DFT results

Compound	Space group	Case	experiment	Theory	Remark	Result
C1 Ti8	Fm-3m	double counting: fixed, bands: pbesol, kelvin: 600	-	PBEsol+DMFT at 600 K with a fixed double counting, paramagnetic	-	paramagnetic DMFT band gap 0.0 eV; mass renormalisation factor within DMFT 1.20; electronic specific heat coefficient γ per formula unit from dynamical mean-field theory 27.0 mJ/(mol K²); largest long-time local moment (z component, paramagnetic DMFT) 0.26 μ_B; maximum root-mean-square z component of the instantaneous local moment in DMFT 1.69 μ_B
C49 titanium disilicide	-	-	-	DFT-r2SCAN	-	energy liberated by reaction with solid Al 0.14 eV per Al atom; first-stage gravimetric Al uptake capacity 6.5 %
barium aluminum tantalate	Fm-3m	-	-	G0W0+BSE	-	binding energy E<sub>b</sub> of the lowest-energy direct exciton 0.961 eV; BSE refractive index at 589 nm 2.072
Zr3Ni	Pnma	-	-	DFT-r2SCAN	-	small-sphere absorption in water over the 400–700 nm range 14 μm²/μm³; small-sphere absorption in water over the 700–1350 nm range 4.3 μm²/μm³
anti-Ruddlesden–Popper Ca4As2O	I4/mmm	-1.5% biaxial strain in the (100) plane	-	DFT-r2SCAN	-	calculated band gap 1.49 eV
HZO	-	diffusion of interstitial Cu, ordered ferroelectric, +1 charge state	-	RPA+ on HSE06's orbitals	this method missed its lab check	migration energy along the [1 0 0] direction 1.15 eV
C<sub>10</sub>H<sub>18</sub>O<sub>3</sub>	P-1	-	-	r2SCAN+rVV10	-	average Bader volume of C 7.7 Å3; average Bader volume of H 6.1 Å3; average Bader volume of O 16.5 Å3
F4 Rh1 Tl1	C2/c	-	-	DFT-r2SCAN	-	energy above hull (E<sub>hull</sub>) 0.0 meV per atom; crystal binding energy relative to isolated atoms 3.74 eV atom⁻¹; mass per unit volume 7.15 g/cm^3; formation energy E<sub>f</sub> calculated with spin–orbit coupling (SOC) -1.868 eV atom⁻¹
silicon diselenide	I-42d	(001) in-plane biaxial strain of +3.6%	-	GLLB-SC	-	calculated minimum direct energy gap 4.390 eV
Ba2 P3 Zn2	C2/m	-	-	r2SCAN+rVV10	-	compression modulus 54 GPa
triclinic cerium pentaphosphate	-	-	-	r2SCAN+U	-	spin splitting between the valence band edges 2.81 eV; onset of opposite-spin states above the bottom of the conduction band 0.87 eV
La4 P1 Se2 Si1	P2/m	-	-	r2SCAN+rVV10	-	rigidity modulus 41.2 GPa; Young modulus 104 GPa; Poisson coefficient 0.26; mass per unit volume 5.58 g/cm^3; bulk modulus of elasticity 70.4 GPa; universal anisotropic index 1.2
Al2 Au1 Ba1 Pd1	P4/nmm	-	-	DFT-r2SCAN	-	compression modulus 67 GPa
MgPd2Cu	I4/mmm	-	-	DFT-r2SCAN	-	average interband ε₂ between 800 and 2500 nm 34
Ge1 Mg1 O6 Sc2	P-3m1	(0001) in-plane biaxial strain of +0.8%	-	rigid-ion Morse (force field)	-	lowest zone-centre optic mode frequency (negative when imaginary) -79.99 cm⁻¹
Al1 Mg2 Pt2	Immm	-	-	DFT-r2SCAN	-	bare conduction-electron plasma energy E<sub>p</sub> 6.68 eV; smallest eigenvalue of the unscreened plasma frequency tensor 4.94 eV; lowest-energy plasmon 10.59 eV; plasmonic quality factor −ε<sub>1</sub>/ε<sub>2</sub> at 633 nm 1.1; solar absorptance α<sub>s</sub> (opaque) 34 %
Cu1 O1 S1 Sn1	P4/nmm	-	-	rev-vdW-DF2	-	average DOS within approximately ±0.2 eV of the Fermi level 0.424 states/eV per atom
beta-sodium borohydride	P4<sub>2</sub>/nmc	-	NaBH4 (Fm-3m): formation enthalpy = -183 kJ/mol (298 K)	DFT-PBE	-	ΔH<sub>f</sub> -0.33 eV atom⁻¹
rock-salt scandium bismuthide	-	-	-	DFT-r2SCAN	-	critical temperature T<sub>c</sub> (Coulomb pseudopotential μ* = 0.10) 0.00 K; critical temperature T<sub>c</sub> (Coulomb pseudopotential μ* = 0.16) 0.00 K
Au4 Si1	I-42m	-	-	DFT-HSE06	-	calculated band gap 0.00 eV
VTcOF5·4H2O	P21	-	-	r2SCAN+U+rVV10	-	lowest antisite pair formation energy 0.22 eV
Ca2 F8 Mo1	C2/m	300 K	-	r2SCAN+U	-	median v<sub>g</sub> (heat carriers, highest-κ direction) 2.3 km s⁻¹; median phonon scattering time for heat-carrying modes in the direction of best heat conduction 3.1 ps
B3 Pd1	P6<sub>3</sub>/mmc	-	-	DFT-r2SCAN	-	calculated band gap 0.00 eV
Co1 O4 Pd1 Sr2	Pm	-	-	r2SCAN+U	-	ΔH<sub>f</sub> -1.98 eV atom⁻¹
Pt2 Rh1 Zn1	Cmmm	(001) in-plane biaxial strain of -1.5%	-	HSEsol	without LO-TO splitting	ω<sub>max</sub>(Γ) 254 cm⁻¹
amorphous Si43Y26Al24B7 oxide	-	-	-	r2SCAN+rVV10	a learned potential made the glass	Cahill-Pohl minimum thermal conductivity at room temperature 1.1 W m⁻¹ K⁻¹; Cahill minimum lattice thermal conductivity κ<sub>min</sub> at high temperature 1.3 W m⁻¹ K⁻¹; longitudinal sound velocity 5.88 km s⁻¹; transverse sound velocity v<sub>t</sub> 3.25 km s⁻¹
Al3IrTe6	P-31c	(21-31) surface	-	r2SCAN+rVV10	-	surface energy σ 0.37 J/m2
Ga1 O2 S1 Y1	P4mm	-	-	DFT (LDA)	-	calculated minimum direct energy gap 1.863 eV
C26H39Cl2DyN2O4	C2, #5	-	-	r2SCAN+rVV10 shifted to the HSE06 gap	-	refractive index in the long-wavelength limit 1.68; electronic contribution to the dielectric constant 2.83; index of refraction at 589 nm 1.71; long-wavelength Δn 0.135; optical birefringence at 589 nm 0.158; ν<sub>d</sub> 30
C<sub>9</sub>H<sub>7</sub>I<sub>2</sub>Mo	P-1	-	-	r2SCAN+rVV10	-	average Bader charge of Mo 1.10 e; average Bader charge of C -0.09 e; average Bader charge of H 0.07 e; average Bader charge of I -0.39 e
Al1 Ni9 Zr2	P4/mmm	-	-	DFT-r2SCAN	-	unscreened plasma frequency 2.36 eV; root mean square (RMS) electron velocity on the Fermi surface 2.49 ×10⁵ m/s; λ × ρ<sub>0</sub> 33.7 ×10⁻¹⁶ Ω m²; lowest Drude plasma frequency 2.13 eV; max. plasma freq. 2.46 eV; figure of merit ρλ along the optimal transport axis 30.6 ×10⁻¹⁶ Ω m²
titanite-type CaAlSiO<sub>4</sub>F	-	-	-	DFT-r2SCAN	-	κ<sub>ph</sub>,a (300 K, r2SCAN BTE) 8.05 W m⁻¹ K⁻¹; phonon thermal conductivity along b at room temperature from r²SCAN Boltzmann transport calculations 7.07 W m⁻¹ K⁻¹; lattice thermal conductivity along the c axis at room temperature (BTE, r2SCAN) 5.86 W m⁻¹ K⁻¹; MFP below which phonons contribute 50% of κ<sub>lat</sub> at room temperature (r²SCAN, BTE) 17.0 nm; mean κ<sub>lat</sub> at room temperature with no phonon–isotope scattering (r2SCAN phonon BTE) 7.41 W m⁻¹ K⁻¹; Γ<sub>4ph</sub>/Γ<sub>total</sub> of heat-carrying phonons at room temperature (r2SCAN, BTE) 8.9 %